crystal & symmetry & method & remark & result \\
\hline
KSi2 & P-3m1 & optB86b-vdW & - & M_tot per f.u. 0.00 Bohr magnetons \\
Hf4CoC2 & Cmcm & DFT (r2SCAN) & - & total spin moment 0.00 μB per formula unit \\
α-hafnium oxide phosphate & - & r²SCAN+rVV10 & - & total magnetic moment per formula unit 0.00 μB \\
FePt & Pm-3m & AM05 & not the ground state & net moment 3.44 μB/formula unit \\
Rb2NaFeBr6 & Fm-3m & PBEsol+SOC & not the ground state & magnetic moment per formula unit 4.99 μB \\
FeCu4S4 & I-42m & hybrid DFT (HSE06) & - & net magnetic moment 4.00 μB per formula unit \\
BeB2 & P6/mmm & DFT (r2SCAN) & - & net moment per formula unit 0.00 μB \\
molybdenum pentafluoride & C2/m & EV93 & other calculations of this phase find no net moment & total spin moment 1.00 μB/formula unit \\